| Crystal | Space group | Case | Method | Remark | Result | experiment |
|---|---|---|---|---|---|---|
| Ir3Ge7 | Im-3m, No. 229 | dilute-limit Nb incorporation | r²SCAN | it replaces Ge; with a chemical potential of 0.0 eV for the replaced atom | enthalpy of dissolution of the solute from its elemental form 0.16 eV | - |
| NaPbAs | P63mc | - | HSE06 | - | calculated bandgap 0.26 eV | - |
| In3SbTe2 | P-3m1, No. 164 | - | r²SCAN+rVV10 | - | calculated Eg^SOC 0.00 eV | - |
| brookite TiO2 | Pbca | -0.8% uniaxial strain along [001] | M05-2X | - | calculated min. direct gap 7.363 eV | unstrained TiO2 (brookite, Pbca): band gap = 3.2 eV (approximate) |
| Rh2VTe6 | C2/m, No. 12 | - | r²SCAN+rVV10 | - | nearest-neighbour Rh–Te distance 2.63 angstrom; nearest-neighbour V–Te distance 2.70 angstrom | - |
| CuPtO2 | Pmna, No. 53 | temperature: 300, mass of: Pt, mass: 106.4 | Boltzmann equation in PET-MAD, on a structure that the potential relaxed and DFT didn't, with Pt's mass set to 106.4 | - | proportion of lattice thermal conductivity due to intermode tunnelling at room temperature (Boltzmann transport, ML interatomic potential, modified mass for one element) 0.65 %; proportion of heat-carrying phonon scattering due to 4-phonon interactions at room temperature (Peierls-Boltzmann equation, machine-learning force field, one element assigned a different mass) 14.7 %; κ-weighted median phonon MFP at room temperature with mass substitution on one element (Boltzmann transport, ML force field) 85.4 nm; phonon BTE thermal conductivity in the a direction at room temperature from an ML potential with a modified mass for one atomic species 30.47 W/m·K; b-axis lattice thermal conductivity κ_lat at room temperature with mass substitution on one element (machine-learned interatomic potential, phonon BTE) 21.88 W/m·K; MLIP-based κph parallel to c at room temperature from the Peierls–Boltzmann equation, with one element assigned a different atomic mass 25.84 W/m·K | - |
| AlPSe3S | P1 | (1-11) surface, ending in half a plane of Se over S, from the bulk band edges | HSE06 | - | surface electron affinity 4.98 eV | - |
| CsRb3Cd4O2Se4 | P1, No. 1 | - | mTASK | - | calculated min. direct gap 3.333 eV | - |
| SrSnS2 | Pmn21, No. 31 | - | HSE06 | - | calculated direct band gap 1.11 eV; calculated Eg^SOC 1.04 eV; calculated smallest direct gap including spin–orbit coupling (SOC) 1.07 eV | - |
| FeCo2Ni9 | P4/mmm | - | r²SCAN | - | on-site magnetic moment m_Fe 3.16 Bohr magnetons; on-site magnetic moment m_Co 2.05 Bohr magnetons | - |
| Mn2AsO6 | P321, No. 150 | - | r²SCAN+U | - | ωp 0.89 eV; vF,rms 2.46 ×10⁵ m/s; ρλ 157 ×10⁻¹⁶ Ω m²; ħω_p,min 0.74 eV; maximum Drude plasma frequency 1.13 eV; ρ0λ along the best axis 103 ×10⁻¹⁶ Ω m² | - |
| Lu2SnC | R-3m | spin-orbit: if heavy | the Boltzmann equation for a metal (on r²SCAN's electron-phonon coupling, with PBEsol's spin-orbit correction) | - | resistivity due to phonon scattering at room temperature, calculated with the r2SCAN functional and any correction for spin-orbit interaction 73.56 μΩ-cm; phonon-limited resistivity at room temperature along the most conductive direction (r2SCAN, with any spin-orbit correction) 53.83 μΩ-cm; ρ_max/ρ_min over directions (r2SCAN, SOC-corrected where applicable) 5.12; conduction-electron mean free path at room temperature calculated with r2SCAN plus any correction for spin-orbit interaction 2.9 nm; Drude momentum relaxation time of electrons at room temperature in r2SCAN, with any spin-orbit coupling correction included 3.0 fs; 300 K resistivity of 8-nm-wide square nanowires from r2SCAN, corrected for spin-orbit interaction where applicable 65.9 μΩ-cm | - |
| Nb5Al2C3 | R-3m, No. 166 | - | r²SCAN+DMFT at 600 K with a fixed double counting, paramagnetic | - | calculated paramagnetic-phase band gap from dynamical mean-field theory 0.0 eV; mass enhancement m*/m from DFT+DMFT 1.07; DMFT Sommerfeld coefficient Cel/T per formula unit 6.8 mJ/(mol K²); largest equal-time local moment along one axis in DMFT 1.69 Bohr magnetons; largest long-lived local moment along one axis in paramagnetic DMFT 0.04 Bohr magnetons | - |
| CaPtGaSn | C2/m | - | r²SCAN | - | volume per atom 20.9 Å^3/atom | - |
| YP3O9 | C2221, No. 20 | - | HSE06 | - | calculated bandgap 7.61 eV | - |
| Ag2HgSiTeSe3 | Cm, No. 8 | - | r²SCAN+rVV10 | - | energy above the ground-state hull 51 meV per atom; cohesion energy 3.05 eV atom⁻¹; theoretical density 6.36 g cm⁻³; SOC-corrected formation energy -0.237 eV atom⁻¹ | - |
| LiYAuAl | F-43m, No. 216 | - | LDA | - | formation energy per atom -0.71 eV atom⁻¹ | - |
| amorphous Zn0.9Al0.1O1.05 deposited on gallium nitride | - | - | r²SCAN with hybrid band edges | a learned potential made the glass | valence band discontinuity (barrier for holes) 0.625 eV | - |
| La3HfBi5 | P63/mcm, No. 193 | - | r²SCAN+rVV10 | - | La 5d electron count per atom (filled states) 2.1; La 4f electron count per atom (filled states) 0.2; occupied La 4f band center relative to the Fermi level -1.38 eV; Hf 5d electron count per atom (filled states) 3.0; occupied Hf 5d band center relative to the Fermi level -2.23 eV; Bi 6s electron count per atom (filled states) 1.6 | - |
| Dy4PdGa12 | Im-3m, No. 229 | - | r²SCAN | - | imaginary part of the interband dielectric function at 3 eV 17; imaginary part of the interband dielectric function at 5 eV 7.7 | - |
| Y5Re2O12 | C2/m, No. 12 | - | r²SCAN | - | magnetic moment per atom 0.05 μB/atom | - |
| YAu8Al4 | I4/mmm, No. 139 | - | r²SCAN | - | reflectance (λ = 450 nm) 60 %; reflectance (λ = 550 nm) 65 %; reflectance (λ = 633 nm) 66 %; reflectance (λ = 650 nm) 67 % | - |
| ZnMn3F8 | C222, No. 21 | - | r²SCAN+U | - | energy above the ground-state hull 82 meV per atom; theoretical density 3.63 g cm⁻³ | - |
| RhGeTe3 | R-3 | at 600 K | r²SCAN+rVV10 | - | median heat-carrier speed in the most thermally conductive direction 1.9 km/s; median lifetime of heat-carrying phonons along the direction of highest thermal conductivity 37 ps | - |